First-principles data

1. YIrInGa4 in P4/mmm: GGA-PBEsol unit cell volume (7 atoms) 130.4 Å³
2. Mg3B4 in P63/mmc: r²SCAN unit cell volume 158.1 Å³, number of formula units Z 2
3. Ag3InAl2Se6 in I-4: PET-MAD-S 1.6 (machine-learned potential) unit cell volume 1234 Å³, number of atoms in the cell 48
4. Cs2LaTa2O8 in P4/mmm: MACE-MPA-0 (machine-learned potential) unit cell volume (13 atoms) 233.8 Å³, volume per atom 17.99 Å³
5. TaTl3Po4 in I-43m: r2SCAN+rVV10 unit cell volume 594.1 Å³, number of formula units Z 2
6. ZrTe in F-43m: revTPSS unit cell volume 270.1 Å³, number of formula units Z 4
7. Sn2SeTe in Pmc21: GGA-PBEsol unit cell volume (8 atoms) 225.5 Å³
8. Cs2Ni3PdTe4 in C222: r²SCAN unit cell volume 549.6 Å³, number of formula units Z 2
9. AlB3C3N2 in Aem2: r²SCAN unit cell volume (36 atoms) 516.6 Å³, volume per atom 14.35 Å³
10. YCu2 in Imma: GGA-PBEsol unit cell volume (12 atoms) 205.7 Å³, volume per atom 17.14 Å³
11. Ca3Sn3O4 in P-3m1: r²SCAN unit cell volume 182.1 Å³, number of formula units Z 1
12. In2Pd3Zn in P4/mmm: MS-B86bl unit cell volume (6 atoms) 97.55 Å³